Ta3Ru12Ga10Ge(001) slab in Amm2, orthorhombic; the study of adsorption in HSE06+D4 (starting from r²SCAN's structures); adsorption energy of H by HSE06+D4 -0.62 eV